DFT results

Task: estimate the r2SCAN meta-GGA result for TaPdP2 (space group Pnma).
Answer: worst-axis resistivity scaling figure of merit ρ_0 × λ 38.0 ×10⁻¹⁶ Ω m²

Task: estimate the r2SCAN meta-GGA result for Cu2Au3 (space group C2/m, #12).
Answer: worst-axis resistivity scaling figure of merit ρ_0 × λ 10.1 ×10⁻¹⁶ Ω m²

Task: estimate the r2SCAN meta-GGA result for Sc2PdAg (space group P4/mmm).
Answer: worst-axis resistivity scaling figure of merit ρ_0 × λ 8.64 ×10⁻¹⁶ Ω m²

Q: What does r2SCAN meta-GGA give for NdIr2Ge2 (space group P4/nmm)?
A: The worst-axis resistivity scaling figure of merit ρ_0 × λ is 43.4 ×10⁻¹⁶ Ω m².

Q: What does r2SCAN meta-GGA give for Ti4VRh3 (space group I4/mmm, #139)?
A: The worst-axis resistivity scaling figure of merit ρ_0 × λ is 44.1 ×10⁻¹⁶ Ω m².

Q: What does r2SCAN meta-GGA give for Mg6Rh5Zn (space group Immm, #71)?
A: The worst-axis resistivity scaling figure of merit ρ_0 × λ is 15.5 ×10⁻¹⁶ Ω m².

Task: estimate the r2SCAN+rVV10 result for Sb4O6I (space group C2/m, #12).
Answer: worst-axis resistivity scaling figure of merit ρ_0 × λ 391 ×10⁻¹⁶ Ω m²

Q: What does r2SCAN meta-GGA give for Zr2MnRu5B2 (space group P4/mbm)?
A: The worst-axis resistivity scaling figure of merit ρ_0 × λ is 21.5 ×10⁻¹⁶ Ω m² and the spin polarisation of the current is -20 %.

Task: estimate the r2SCAN meta-GGA result for TiNi2Al3 (space group P4/mmm, #123).
Answer: worst-axis resistivity scaling figure of merit ρ_0 × λ 17.2 ×10⁻¹⁶ Ω m²

Q: What does r2SCAN meta-GGA give for Ba8PtIn2 (space group C2/m)?
A: The worst-axis resistivity scaling figure of merit ρ_0 × λ is 104 ×10⁻¹⁶ Ω m² and the spin polarisation of the current is 35 %.

Task: estimate the r2SCAN meta-GGA result for Mg3Ag2Zn2Ga4 (space group P-3m1, #164).
Answer: worst-axis resistivity scaling figure of merit ρ_0 × λ 17.3 ×10⁻¹⁶ Ω m²

Q: What does r2SCAN meta-GGA give for TiCrB2 (space group Amm2, #38)?
A: The worst-axis resistivity scaling figure of merit ρ_0 × λ is 43.4 ×10⁻¹⁶ Ω m².

Q: What does r2SCAN meta-GGA give for WCoRh2 (space group Amm2, #38)?
A: The worst-axis resistivity scaling figure of merit ρ_0 × λ is 25.8 ×10⁻¹⁶ Ω m².

Task: estimate the r2SCAN meta-GGA result for Y6Ru2Al (space group Immm).
Answer: worst-axis resistivity scaling figure of merit ρ_0 × λ 41.1 ×10⁻¹⁶ Ω m²

Task: estimate the r2SCAN meta-GGA result for La2Mg4NiIr (space group Amm2, #38).
Answer: worst-axis resistivity scaling figure of merit ρ_0 × λ 37.1 ×10⁻¹⁶ Ω m²

Q: What does r2SCAN meta-GGA give for Hf3Pd12Bi (space group P4/mmm, #123)?
A: The worst-axis resistivity scaling figure of merit ρ_0 × λ is 144 ×10⁻¹⁶ Ω m².

Q: What does r2SCAN meta-GGA give for CaFeRuB2 (space group I-4m2)?
A: The worst-axis resistivity scaling figure of merit ρ_0 × λ is 525 ×10⁻¹⁶ Ω m² and the spin polarisation of the current is -73 %.

Q: What does r2SCAN+rVV10 give for AgAuSb4 (space group P21/c, #14)?
A: The worst-axis resistivity scaling figure of merit ρ_0 × λ is 19.1 ×10⁻¹⁶ Ω m².

Q: What does r2SCAN meta-GGA give for Ca5GaAl4Si5 (space group P-6m2, #187)?
A: The worst-axis resistivity scaling figure of merit ρ_0 × λ is 39.1 ×10⁻¹⁶ Ω m².

Q: What does r2SCAN meta-GGA give for MgMn2Pt9 (space group P4/mmm, #123)?
A: The worst-axis resistivity scaling figure of merit ρ_0 × λ is 15.1 ×10⁻¹⁶ Ω m².

Task: estimate the r2SCAN meta-GGA result for Pd2AgTl (space group P4/mmm).
Answer: worst-axis resistivity scaling figure of merit ρ_0 × λ 33.4 ×10⁻¹⁶ Ω m²

Task: estimate the r2SCAN meta-GGA result for CaPd6Au6 (space group Immm, #71).
Answer: worst-axis resistivity scaling figure of merit ρ_0 × λ 15.9 ×10⁻¹⁶ Ω m²

Task: estimate the r2SCAN meta-GGA result for Sr2AgGe2 (space group C2/m, #12).
Answer: worst-axis resistivity scaling figure of merit ρ_0 × λ 77.3 ×10⁻¹⁶ Ω m²

Task: estimate the r2SCAN meta-GGA result for ThCo9Si2 (space group I41/amd).
Answer: worst-axis resistivity scaling figure of merit ρ_0 × λ 27.5 ×10⁻¹⁶ Ω m² and spin polarisation of the current 80 %